With r2SCAN+rVV10, we obtain for monoclinic ScFr3S3 (C2/m, No. 12) an electric field gradient V_zz at Sc of 3.51 ×10²¹ V/m², a Sc-site field-gradient asymmetry parameter of 0.28, an absolute value of the nuclear quadrupole coupling constant of scandium of 18.7 MHz and a highest NQR transition frequency for Sc of 3.97 MHz. With r2SCAN+U, we obtain for monoclinic Fe3RbP3O8F6 (C2/c, No. 15) an electric field gradient V_zz at Rb of -4.25 ×10²¹ V/m², a Rb-site field-gradient asymmetry parameter of 0.37, an absolute value of the nuclear quadrupole coupling constant of rubidium of 13.7 MHz and a highest NQR transition frequency for Rb of 7.03 MHz. Calculations on Y2Pd3AgAl4 (P-4m2) with DFT (r2SCAN) yield an electric field gradient V_zz at Y of 4.02 ×10²¹ V/m² and an Y-site field-gradient asymmetry parameter of 0.09. Calculations on TiVPd (P4/nmm) with DFT (r2SCAN) yield an electric field gradient V_zz at Ti of -0.44 ×10²¹ V/m², a Ti-site field-gradient asymmetry parameter of 0.80, an absolute value of the nuclear quadrupole coupling constant of titanium of 2.65 MHz, a highest NQR transition frequency for Ti of 0.529 MHz, an electric field gradient V_zz at V of 2.53 ×10²¹ V/m² and a V-site field-gradient asymmetry parameter of 0.02. With r2SCAN+rVV10, we obtain for trigonal Zn2RbCsAs2 (P-3m1, No. 164) an electric field gradient V_zz at Cs of -15.5 ×10²¹ V/m², a Cs-site field-gradient asymmetry parameter of 0.00, an absolute value of the nuclear quadrupole coupling constant of cesium of 1.29 MHz, a highest NQR transition frequency for Cs of 0.276 MHz, an electric field gradient V_zz at Rb of -5.36 ×10²¹ V/m² and a Rb-site field-gradient asymmetry parameter of 0.00. Calculations on CaFeRh (Imma) with DFT (r2SCAN) yield an electric field gradient V_zz at Rh of -9.48 ×10²¹ V/m² and a Rh-site field-gradient asymmetry parameter of 0.38. Calculations on monoclinic NiLa2GeO6 (P2_1/c, No. 14) with r2SCAN+U yield an electric field gradient V_zz at La of -10.8 ×10²¹ V/m², a La-site field-gradient asymmetry parameter of 0.16, an absolute value of the nuclear quadrupole coupling constant of lanthanum of 54.0 MHz, a highest NQR transition frequency for La of 11.6 MHz, an electric field gradient V_zz at Ni of -0.124 ×10²¹ V/m² and a Ni-site field-gradient asymmetry parameter of 1. Calculations on orthorhombic CuPtSi (Pnma, No. 62) with DFT (r2SCAN) yield an electric field gradient V_zz at Cu of -3.19 ×10²¹ V/m², a Cu-site field-gradient asymmetry parameter of 0.52, an absolute value of the nuclear quadrupole coupling constant of copper of 17.0 MHz, a highest NQR transition frequency for Cu of 8.85 MHz, an electric field gradient V_zz at Si of 4.85 ×10²¹ V/m² and a Si-site field-gradient asymmetry parameter of 0.48. Calculations on orthorhombic ScHoS3 (Pnma, No. 62) with DFT (r2SCAN) yield an electric field gradient V_zz at Sc of -1.51 ×10²¹ V/m², a Sc-site field-gradient asymmetry parameter of 0.51, an absolute value of the nuclear quadrupole coupling constant of scandium of 8.01 MHz and a highest NQR transition frequency for Sc of 1.67 MHz. Calculations on tetragonal Au8Y (I4/mmm, No. 139) with DFT (r2SCAN) yield an electric field gradient V_zz at Y of -3.49 ×10²¹ V/m² and an Y-site field-gradient asymmetry parameter of 0.00. Calculations on cubic YbNaFr2F6 (Fm-3m, No. 225) with DFT (r2SCAN) yield an electric field gradient V_zz at Fr of -0.083 ×10²¹ V/m², a Fr-site field-gradient asymmetry parameter of 0.00, an electric field gradient V_zz at Na of -0.024 ×10²¹ V/m², a Na-site field-gradient asymmetry parameter of 0.00, an absolute value of the nuclear quadrupole coupling constant of sodium of 0.060 MHz and a highest NQR transition frequency for Na of 0.030 MHz. With r2SCAN+rVV10, we obtain for orthorhombic Cu2AgCsBr4 (I222, No. 23) an electric field gradient V_zz at Cu of -7.15 ×10²¹ V/m², a Cu-site field-gradient asymmetry parameter of 0.09, an absolute value of the nuclear quadrupole coupling constant of copper of 38.0 MHz, a highest NQR transition frequency for Cu of 19.0 MHz, an electric field gradient V_zz at Br of -16.6 ×10²¹ V/m² and a Br-site field-gradient asymmetry parameter of 0.95.